Q: What does r2SCAN meta-GGA give for the V 2p core level of CaV3O8 in C2/m (reference: vanadium, in space group 229)?
A: The initial-state BE shift is 1.75 eV.

Q: What does r2SCAN meta-GGA give for the U 4f core level of UFe4P12 in Im-3 (reference: uranium, in space group 63)?
A: The initial-state BE shift is -0.88 eV.